DFT results

Compound & Symmetry & Method & Result \\
\hline
Co2AgAl4 & R-3m & GGA-PBEsol & cell volume V (hexagonal axes) 288.8 Å³; number of formula units Z 3 \\
MoAl$_{5}$ & R-3c, No. 167 & MS1 & unit cell volume (hexagonal axes, 36 atoms) 552.3 Å³ \\